{"compound": "ordered Hg0.2Cd0.8Te", "space_group": "R3m, #160", "system": "temperature: 600, bands: hse06, carriers: holes, doping: 19", "method": "phonons at Γ and the response to a field (r2SCAN+rVV10)", "low-frequency dielectric constant used as input to AMSET": 12.5, "effective PO phonon energy ħω_PO [meV]": 17}